DFT results

[r2SCAN+U+rVV10] Cs3MnCl5 [I4/mcm]: log-log slope of magnetic moment versus volume = 0.00, K = 15.9 GPa
[r2SCAN] tetragonal Mn2TiC [#129]: log-log slope of magnetic moment versus volume = 1.07, K = 128 GPa
[r2SCAN] cubic AlCrTa6 [#200]: log-log slope of magnetic moment versus volume = 2.33, K = 186 GPa
[r2SCAN] rhombohedral Co3FeSc2 [#166]: log-log slope of magnetic moment versus volume = 1.07, K = 137 GPa
[r2SCAN] tetragonal Zn4Mn12CN3 [#123]: log-log slope of magnetic moment versus volume = 0.70, K = 125 GPa
[r2SCAN] rhombohedral Ir3CoCa2 [#166]: log-log slope of magnetic moment versus volume = 1.29, K = 150 GPa
[r2SCAN+U] monoclinic ScMnO3 [#14]: log-log slope of magnetic moment versus volume = 0.14, K = 120 GPa
[r2SCAN+rVV10] GdZrSb [I4/mmm]: log-log slope of magnetic moment versus volume = 0.14, K = 84.7 GPa